Computed values

Hg$_2$Ga$_4$GeSiP$_8$ (P2) by HSE06 hybrid DFT → M$_{tot}$ 0.00 μB per formula unit
CrRhO$_3$ (R$\bar{3}$) by HSE06 hybrid DFT → M$_{tot}$ 0.00 μB per formula unit